Computed values

We ran DFT-r2SCAN on BaLuAgS<sub>3</sub> (Cmcm, No. 63) and found that its longest Ag–neighbour distance in the first coordination sphere is 2.522 Å.